First-principles data

DFT-PBEsol gives zirconium germanate in No. 65 a unit cell volume (Z = 2) of 133.6 Å³.

r²SCAN+SOC gives lanthanum silver silicide (LaAgSi) in No. 109 a volume of the conventional unit cell (12 atoms) of 285.9 Å³ and a volume per atom of 23.83 Å³.

SevenNet-0 (machine-learned potential) predicts that NbO2F in Amm2 has a volume of the conventional unit cell (16 atoms) of 253.4 Å³.

PET-OMAD-S (machine-learned potential) gives In3AlAs4 in Cm a volume of the unit cell of 428.8 Å³ and a number of formula units Z of 2.

DFT-r2SCAN predicts that intermetallic Zr$_7$Ru$_3$ in No. 186 has a volume of the unit cell (Z = 2) of 412.8 Å³.

DFT-PBEsol predicts that zirconium silicate in No. 26 has a cell volume V (Z = 2) of 205.2 Å³ and a volume per atom of 17.10 Å³.

r²SCAN+rVV10 predicts that honeycomb sodium iridate has a unit cell volume of 266.6 Å³ and a number of atoms in the cell of 24.

MACE-MPA-0 (machine-learned potential) predicts that AsS$_9$Sb$_2$Tl$_9$ in No. 156 has a volume of the unit cell of 631.0 Å³, a number of formula units Z of 1 and a volume per atom of 30.05 Å³.

r²SCAN+rVV10 gives strontium lanthanum palladium antimonide (SrLaPd$_2$Sb$_2$) in No. 164 a unit-cell volume of 156.5 Å³ and a number of formula units Z of 1.

DFT-HSE06 gives cesium lanthanum double tungstate in No. 126 a unit cell volume (24 atoms) of 423.4 Å³ and a volume per atom of 17.64 Å³.

PET-MAD-S 1.6 (machine-learned potential) gives zirconium titanium vanadium silicide (ZrTiV$_4$Si$_{12}$) in No. 3 a volume of the unit cell of 239.9 Å³ and a number of atoms in the cell of 18.

DFT-PBEsol gives KRb2Au3Sb2 in R-3m a cell volume V (hexagonal axes, Z = 3) of 758.7 Å³ and a volume per atom of 31.61 Å³.

DFT-r2SCAN predicts that zirconium nickel phosphide (ZrNiP$_2$) in No. 129 has a unit-cell volume of 115.8 Å³ and a number of formula units Z of 2.

DFT-PBEsol predicts that InAlBSb3 in Cm has a unit cell volume of 323.4 Å³ and a number of formula units Z of 2.

MACE-MPA-0 (machine-learned potential) gives iron gallium nitride (Fe$_8$GaN$_4$) in No. 87 a volume of the conventional unit cell of 249.2 Å³ and a number of atoms in the cell of 26.

DFT-r2SCAN gives Na2SrZrF8 in I422 a volume of the unit cell (24 atoms) of 327.4 Å³.

r²SCANh gives hafnium germanide (HfGe$_{53}$) in No. 216 a unit cell volume (Z = 4) of 4949 Å³ and a volume per atom of 22.91 Å³.

DFT-PBEsol gives barium in No. 225 a unit cell volume of 235.2 Å³ and a number of atoms in the cell of 4.

DFT-r2SCAN predicts that yttrium nickel germanide (YNi$_4$Ge$_2$) in No. 136 has a cell volume V of 194.9 Å³ and a number of atoms in the cell of 14.

SevenNet-0 (machine-learned potential) predicts that InGaO3 in Pna21 has a conventional cell volume (Z = 4) of 222.0 Å³.

DFT-r2SCAN gives rhodium tin boride (Rh$_4$SnB$_2$) in No. 140 a unit-cell volume (Z = 4) of 385.8 Å³.

DFT-HSE06 predicts that D022 VPt3 in I4/mmm has a volume of the conventional unit cell of 118.9 Å³ and a number of formula units Z of 2.

DFT-r2SCAN predicts that zinc silicate-III in No. 62 has a conventional cell volume (28 atoms) of 346.4 Å³ and a volume per atom of 12.37 Å³.

DFT-PBEsol gives orthorhombic palladium monosilicide a volume of the unit cell (8 atoms) of 116.7 Å³ and a volume per atom of 14.59 Å³.